First-principles data

| Formula | Symmetry | Case | measured | Method | Remark | Result |
|---|---|---|---|---|---|---|
| ordered PbS0.5Se0.5 | Pm | Te_S (site 1 of 3), 1 in every 12 substituted | - | r2SCAN meta-GGA | doubtful: the cells may differ in a second way, such as a distortion that only some of them made, so their differences needn't come from the stated change | a 6.151 angstrom; cell length b 6.115 angstrom; volume change per atom 1.708 % |
| TiZnIn2 | P4/mmm | - | - | DFT (PBEsol) | - | a 4.209 angstrom; c lattice constant 4.093 angstrom; ρ 7.853 g/cm³; mean nearest-neighbour distance 2.935 angstrom |
| Lu1 Si1 | Cmcm | - | a = 4.15, c = 3.75 Å (on the paper's own axes) | vdW-DF2 | - | a 4.232 angstrom; cell length b 10.434 angstrom; c lattice constant 3.822 angstrom |
| TaRu5Si4 | P4/mmm | - | - | r2SCAN meta-GGA | - | a 2.912 angstrom; c lattice constant 15.31 angstrom; ρ 10.21 g/cm³; mean nearest-neighbour distance 2.515 angstrom |
| Fe1 In1 Ti2 | - | (110) slab, ~8 Å thick, indexed on the ordered crystal's axes | - | DFT (PBEsol) | - | a 4.080 angstrom; cell length b 7.472 angstrom; mean nearest-neighbour distance 2.565 angstrom; vertical height h between the lowest and highest atoms 6.664 angstrom |
| Sn1 Ti2 | P6_3/mmc | uniaxial [11-20] strain of +1.5% | unstrained Sn1 Ti2 (hP6, P63/mmc): a = 4.65 Å | r2SCAN meta-GGA | - | a 4.725 angstrom; c lattice constant 5.614 angstrom; ρ 6.492 g/cm³; mean nearest-neighbour distance 2.758 angstrom; shortest Sn–neighbor distance in the first coordination shell 2.733 angstrom; largest Sn–ligand distance in the first coordination shell 3.095 angstrom |
| BiVO2(SeO3)2 | P21/c | - | - | RPBE | it relaxed far from the starting structure | a 7.527 angstrom; cell length b 9.102 angstrom; c lattice constant 29.457 angstrom; β 88.93 ° |
| Hf1 Nb1 Se6 Sr2 | P4/mmm | - | - | r2SCAN meta-GGA | - | a 5.134 angstrom; c lattice constant 10.26 angstrom; ρ 5.653 g/cm³; mean nearest-neighbour distance 2.771 angstrom |
| TiSi3C4 | R3m | - | - | r2SCAN meta-GGA | - | a 3.128 angstrom; c lattice constant 31.18 angstrom; ρ 3.397 g/cm³; mean nearest-neighbour distance 1.904 angstrom |
| VAu | P4/mmm | +3% uniaxial strain along [001] | - | r2SCAN meta-GGA | doubtful | a 2.689 angstrom; c lattice constant 4.223 angstrom; mean nearest-neighbour distance 2.689 angstrom; shortest Au–neighbor distance in the first coordination shell 2.689 angstrom; average lateral strain -1.271 % |
| Cl2 Sn1 | C2/m | - | Cl2 Sn1 (phase not stated): density = 3.95 g/cm³ (orthorhombic) | r2SCAN+rVV10 | - | a 12.28 angstrom; cell length b 4.168 angstrom; c lattice constant 9.515 angstrom; ρ 3.880 g/cm³; mean nearest-neighbour distance 2.734 angstrom; β (conventional cell) 91.66 ° |
| Bi2 F8 Fe1 | C2/m | biaxially strained by +0.5% in the (001) plane | - | HSE06 hybrid DFT | - | a 10.04 angstrom; cell length b 7.377 angstrom; c lattice constant 4.756 angstrom; ρ 6.290 g/cm³; mean nearest-neighbour distance 2.107 angstrom; shortest Bi–neighbor distance in the first coordination shell 2.135 angstrom |